Calculated properties

## NaMgPuCl6 (#163)
r2SCAN+rVV10 results
magnetisation: 0.25 T

## Cs3Be2Br8 (#166)
r2SCAN+rVV10 results
magnetisation: 0.026 T
spin polarisation at Fermi level: -82 %

## K3NaNi2Cl9 (#164)
r2SCAN+U results
magnetisation: 0.097 T
spin polarisation at Fermi level: 79 %

## MoNi4Rh (#216)
r2SCAN results
magnetisation: 0.28 T
spin polarisation at Fermi level: -23 %

## MnSnGeO6 (#102)
r2SCAN+U results
magnetisation: 0.38 T

## Zr6PdIn (#200)
r2SCAN results
magnetisation: 0.027 T
spin polarisation at Fermi level: -3 %

## Fe3Rh4Sn (P4/mmm)
r2SCAN results
magnetisation: 0.40 T
spin polarisation at Fermi level: -38 %

## V2CoSi (#40)
r2SCAN results
magnetisation: 0.22 T
spin polarisation at Fermi level: 2 %

## La8Bi5Sb (#82)
r2SCAN+rVV10 results
magnetisation: 0.12 T
spin polarisation at Fermi level: -18 %

## Fe4OF7 (Cm)
r2SCAN+U results
magnetisation: 0.081 T

## La5Au3 (#12)
r2SCAN results
magnetisation: 0.025 T
spin polarisation at Fermi level: 0.0 %

## Fe2Co2Ni (I4/mmm)
r2SCAN results
magnetisation: 2.15 T
spin polarisation at Fermi level: -58 %

## Ti2VMn5B2 (P4/mbm)
r2SCAN results
magnetisation: 0.68 T
spin polarisation at Fermi level: -55 %

## Rb5Np2F12 (P-1)
r2SCAN+U results
magnetisation: 0.21 T
spin polarisation at Fermi level: 100 %

## Ce2HTe2F (#187)
r2SCAN results
magnetisation: 0.17 T

## Mn2TiGa (#225)
r2SCAN results
magnetisation: 0.98 T
spin polarisation at Fermi level: -26 %

## K4FeSe4 (#137)
r2SCAN+rVV10 results
magnetisation: 0.16 T
spin polarisation at Fermi level: 100 %

## Ce2Zn5Sn (#63)
r2SCAN results
magnetisation: 0.15 T
spin polarisation at Fermi level: 31 %

## CrMn2CoN (P4/mmm)
r2SCAN results
magnetisation: 1.15 T
spin polarisation at Fermi level: -30 %

## Sr9Pb3N2 (#164)
r2SCAN results
magnetisation: 0.023 T
spin polarisation at Fermi level: 19 %

## AgCuF5 (#12)
r2SCAN+U+rVV10 results
magnetisation: 0.12 T

## La3GdHf4O14 (#166)
r2SCAN results
magnetisation: 0.27 T

## Sc3Co6P5 (Pmmn)
r2SCAN results
magnetisation: 0.019 T
spin polarisation at Fermi level: 20 %

## Cs3SrPu2Br9 (#164)
r2SCAN+rVV10 results
magnetisation: 0.23 T
spin polarisation at Fermi level: 91 %